First-principles data

formula & symmetry & case & functional & remark & result \\
\hline
SrRuSbO6 & P312 & at 300 K & DFT-r2SCAN & - & lattice thermal conductivity within one 100 nm grain (a) 6.8 W/(m K); lattice thermal conductivity within one 100 nm grain (b) 6.8 W/(m K); lattice thermal conductivity within one 100 nm grain (c) 2.9 W/(m K) \\
CsSmMnSe$_3$ & Cmcm, no. 63 & at 300 K & r²SCAN+rVV10 & - & lattice thermal conductivity within one 100 nm grain (a) 1.8 W/(m K); lattice thermal conductivity within one 100 nm grain (b) 0.47 W/(m K); lattice thermal conductivity within one 100 nm grain (c) 1.1 W/(m K) \\
Ag3Cu3P2S8 & P1 & at 300 K & DFT-r2SCAN & - & lattice thermal conductivity within one 100 nm grain (a) 0.49 W/(m K); lattice thermal conductivity within one 100 nm grain (b) 0.44 W/(m K); lattice thermal conductivity within one 100 nm grain (c) 0.51 W/(m K) \\
GaSCl & Pmn2$_1$, no. 31 & at 300 K & r²SCAN+rVV10 & - & lattice thermal conductivity within one 100 nm grain (a) 5.5 W/(m K); lattice thermal conductivity within one 100 nm grain (b) 0.57 W/(m K); lattice thermal conductivity within one 100 nm grain (c) 2.0 W/(m K) \\
Ca$_3$Cr$_3$N$_5$ & P-1, no. 2 & at 600 K & DFT-r2SCAN & - & lattice thermal conductivity within one 100 nm grain (a) 1.7 W/(m K); lattice thermal conductivity within one 100 nm grain (b) 1.6 W/(m K); lattice thermal conductivity within one 100 nm grain (c) 1.7 W/(m K) \\
KErW2O8 & C2/c & at 600 K & DFT-r2SCAN & - & lattice thermal conductivity within one 100 nm grain (a) 1.4 W/(m K); lattice thermal conductivity within one 100 nm grain (b) 1.1 W/(m K); lattice thermal conductivity within one 100 nm grain (c) 1.9 W/(m K) \\
InAl$_2$Sb$_3$ & Cc, no. 9 & at 600 K & r²SCAN+rVV10 & - & lattice thermal conductivity within one 100 nm grain (a) 2.9 W/(m K); lattice thermal conductivity within one 100 nm grain (b) 2.5 W/(m K); lattice thermal conductivity within one 100 nm grain (c) 2.8 W/(m K) \\
Ba$_2$GdInSe$_5$ & Cmc2$_1$, no. 36 & at 300 K & r²SCAN+rVV10 & - & lattice thermal conductivity within one 100 nm grain (a) 2.4 W/(m K); lattice thermal conductivity within one 100 nm grain (b) 0.67 W/(m K); lattice thermal conductivity within one 100 nm grain (c) 0.89 W/(m K) \\
tungstia & P2$_1$2$_1$2$_1$, no. 19 & at 600 K & DFT-r2SCAN & - & lattice thermal conductivity within one 100 nm grain (a) 4.0 W/(m K); lattice thermal conductivity within one 100 nm grain (b) 4.8 W/(m K); lattice thermal conductivity within one 100 nm grain (c) 2.7 W/(m K) \\
U$_2$(C$_2$O$_4$)F$_6$·2H$_2$O & C2/c, no. 15 & at 300 K & r²SCAN+U & - & lattice thermal conductivity within one 100 nm grain (a) 1.7 W/(m K); lattice thermal conductivity within one 100 nm grain (c) 2.2 W/(m K) \\
Mn3B4 & Immm & at 600 K & DFT-r2SCAN & metallic, and in good metals electrons carry most of the heat; by PBEsol, their part is 22 W/(m K) at 300 K; the lattice part leaves out scattering by electrons, so may be too high & lattice thermal conductivity within one 100 nm grain (a) 18 W/(m K); lattice thermal conductivity within one 100 nm grain (b) 14 W/(m K); lattice thermal conductivity within one 100 nm grain (c) 10 W/(m K) \\